Mn2PuS4 (space group Cmcm) was studied in r2SCAN, where its convex hull distance ΔE_hull equals 38 meV/atom, its cohesive energy per atom equals 4.46 eV atom⁻¹, its DOS at the Fermi level equals 0.49 per eV per atom, its unenhanced Sommerfeld coefficient γ equals 8.05 mJ/(mol K²), its ρ equals 5.89 g/cc and its formation energy per atom including spin-orbit coupling equals -1.386 eV atom⁻¹.